First-principles data

We ran rev-vdW-DF2 on MgGeO2 (Cmc21) and found that its volume of the unit cell is 192.7 Å³ and its number of atoms in the cell is 16.

We ran DFT-PBEsol on tetragonal barium tungstate and found that its volume of the unit cell (Z = 4) is 394.4 Å³.

When orthorhombic lanthanum rhodate is calculated with DFT-r2SCAN, the volume of the unit cell (20 atoms) is 250.6 Å³.

We ran DFT-r2SCAN on InSr2O3F (P4/nmm) and found that its volume of the unit cell (Z = 2) is 220.4 Å³ and its volume per atom is 15.74 Å³.

When intermetallic In4La2PtLi (Pm) is calculated with DFT-r2SCAN, the volume of the unit cell is 193.8 Å³ and the number of formula units Z is 1.

We ran DFT-PBEsol on Co2PGe (P-6m2) and found that its volume of the unit cell is 49.24 Å³ and its number of formula units Z is 1.

We ran HSE06+D3 on CH6F6N3P (R-3m) and found that its volume of the unit cell (hexagonal axes) is 945.9 Å³ and its number of formula units Z is 6.

We ran DFT-r2SCAN on the barium tin ruthenium oxide BaSnRuO5 (R-3m) and found that its volume of the unit cell (hexagonal axes) is 2452 Å³ and its number of atoms in the cell is 192.

When ScKTe2 (R3m) is calculated with mBEEF, the volume of the unit cell (hexagonal axes, 12 atoms) is 438.2 Å³.

We ran SevenNet-l3i5 (machine-learned potential) on hexagonal niobium diboride and found that its volume of the unit cell (3 atoms) is 28.15 Å³.

When Hg4S2SeTe (P-4m2) is calculated with DFT-PBEsol, the volume of the unit cell (8 atoms) is 228.6 Å³.

We ran AM05 on β-AuTi3 and found that its volume of the unit cell is 127.8 Å³, its number of atoms in the cell is 8 and its volume per atom is 15.97 Å³.

We ran DFT-PBEsol on titanium nitride (P-6m2) and found that its volume of the unit cell is 19.11 Å³ and its number of formula units Z is 1.

When the rubidium gold chloride Rb4AuCl3 (Cmmm) is calculated with MACE-MPA-0 (machine-learned potential), the volume of the unit cell (16 atoms) is 617.2 Å³ and the volume per atom is 38.57 Å³.

We ran vdW-DF3-opt2 on mohite (dicopper tin trisulfide) and found that its volume of the unit cell (Z = 4) is 483.6 Å³.

We ran BLYP on tantalum monoboride (Cmcm) and found that its volume of the unit cell is 93.95 Å³ and its number of formula units Z is 4.